We ran r2SCAN+SOC on ThPb (space group I41/amd, No. 141) and found that its formation energy from the elements is -0.4 eV/atom.
When Fe4Rh2Pd2Pt (space group C2/m, No. 12) is calculated with r2SCAN, the formation energy from the elements is -0.1 eV/atom.
When Sr2ZnO2I2 (space group C2/m) is calculated with MACE-MPA-0 (machine-learned potential), the formation energy from the elements is -2.1 eV/atom.
When MnAlIn (space group Imma, No. 74) is calculated with HSE06 (remark: not the ground state), the formation energy from the elements is 0.1 eV/atom.
We ran revTPSS on TaGe (space group F-43m, No. 216) (remark: doubtful: it includes the strain energy of another functional's geometry) and found that its formation energy from the elements is 1.1 eV/atom.
We ran LDA on Al2Se3 (space group R-3m, No. 166) and found that its formation energy from the elements is -0.8 eV/atom. Experiment gives Al2Se3 (phase not stated) a formation enthalpy of -135 kcal/mol (298 K).
We ran r2SCAN on Ta3Mo (space group P21/m, No. 11) and found that its formation energy from the elements is -0.1 eV/atom.
We ran r2SCAN on HfGa3Al2 (space group Cmmm, No. 65) and found that its formation energy from the elements is -0.2 eV/atom.
We ran r2SCAN+U on NbW2O8 (space group P212121, No. 19) and found that its formation energy from the elements is -2.4 eV/atom.
When BaIrGa3 (space group Pm-3m, No. 221) is calculated with r2SCAN, the formation energy from the elements is -0.5 eV/atom.
When Cs2MgPu2S6 (space group C2/m, No. 12) is calculated with r2SCAN+rVV10, the formation energy from the elements is -1.7 eV/atom.
When Fe5Ni3 (space group I4/mmm, No. 139) is calculated with PBEsol, the formation energy from the elements is 0.1 eV/atom.